Calculated properties

1. orthorhombic SrLaAgTe₂S (Cmcm): r2SCAN + SOC thermoelectric power of the undoped crystal parallel to the a axis at 900 K -55 uV/K, intrinsic Seebeck coefficient along the b axis at 600 K 102 uV/K, intrinsic Seebeck coefficient along the b axis at 900 K 101 uV/K, Seebeck coefficient S_c of the undoped material at 600 K -400 uV/K, Seebeck coefficient S_c of the undoped material at 900 K -356 uV/K
2. TiSi2-type RuAl₂: r2SCAN + SOC (remark: The undoped crystal's own electrons and holes change the coefficient by 10 μV/K or more up to 10¹⁸ per cm³ at 300 K, up to 10¹⁹ at 600 K and up to 10¹⁹ at 900 K, and the second set's often at heavier doping and lower temperature too. Those values hang on the gap, and on giving electrons and holes the same relaxation time. HSE06 gives these bands a gap of 0.58 eV) Seebeck coefficient S_c of the undoped material at room temperature -20 uV/K, Seebeck coefficient S_c of the undoped material at 600 K -56 uV/K, Seebeck coefficient S_c of the undoped material at 900 K -84 uV/K
3. arsenopyrite-type RuSbTe (P2₁/c): HSE06 + SOC Seebeck coefficient along the most conductive principal axis at 600 K without doping 256 uV/K, Seebeck coefficient along the most conductive principal axis at 900 K without doping 108 uV/K, intrinsic S at T = 600 K along the principal axis with the second-largest σ 563 uV/K, intrinsic S at T = 900 K along the principal axis with the second-largest σ 377 uV/K, Seebeck coefficient S of the undoped material at 600 K along the principal axis of lowest conductivity 370 uV/K, Seebeck coefficient S of the undoped material at 900 K along the principal axis of lowest conductivity 195 uV/K
4. CdSb-type ZnAs: r2SCAN + SOC (remark: The undoped crystal's own electrons and holes change the coefficient by 10 μV/K or more up to 10¹⁸ per cm³ at 600 K and up to 10¹⁹ at 900 K, and the second set's often at heavier doping and lower temperature too. Those values hang on the gap, and on giving electrons and holes the same relaxation time. r2SCAN usually makes a gap too narrow. HSE06 gives these bands a gap of 0.90 eV) Seebeck coefficient S_c of the undoped material at room temperature 28 uV/K, Seebeck coefficient S_c of the undoped material at 600 K 31 uV/K, Seebeck coefficient S_c of the undoped material at 900 K 23 uV/K
5. La2ReO5 (I4/m): r2SCAN + SOC (remark: The undoped crystal's own electrons and holes change the coefficient by 10 μV/K or more up to 10¹⁹ per cm³ at 900 K, and the second set's often at heavier doping and lower temperature too. Those values hang on the gap, and on giving electrons and holes the same relaxation time. r2SCAN usually makes a gap too narrow. HSE06 gives these bands a gap of 1.98 eV) intrinsic Seebeck coefficient at 600 K 292 uV/K, intrinsic Seebeck coefficient at 900 K 279 uV/K
6. orthorhombic MgB₂C₂ (Cmce): HSE06 + SOC intrinsic Seebeck coefficient at 900 K -12 uV/K
7. rhombohedral InTe (R3̄m): r2SCAN + SOC (remark: The undoped crystal's own electrons and holes change the coefficient by 10 μV/K or more up to 10¹⁸ per cm³ at 600 K and up to 10¹⁹ at 900 K, and the second set's often at heavier doping and lower temperature too. Those values hang on the gap, and on giving electrons and holes the same relaxation time. r2SCAN usually makes a gap too narrow. HSE06 gives these bands a gap of 0.84 eV) intrinsic Seebeck coefficient at room temperature 59 uV/K, intrinsic Seebeck coefficient at 900 K -63 uV/K
8. Cu4TiSe4 (I-42m): r2SCAN + SOC (remark: The undoped crystal's own electrons and holes change the coefficient by 10 μV/K or more up to 10¹⁸ per cm³ at 900 K, and the second set's often at heavier doping and lower temperature too. Those values hang on the gap, and on giving electrons and holes the same relaxation time. r2SCAN usually makes a gap too narrow. HSE06 gives these bands a gap of 2.05 eV) thermoelectric power of the undoped crystal parallel to the a axis at 900 K 120 uV/K, Seebeck coefficient S_c of the undoped material at 900 K -153 uV/K